DFT results

Formula, Theory, Remark, High-frequency dielectric constant, Static dielectric constant ε0
glassy 48.8Al2O3–27.2MgO–11.2P2O5–12.8SiO2 (mol%), r²SCAN+rVV10, a learned potential made the glass, 2.65, 7.84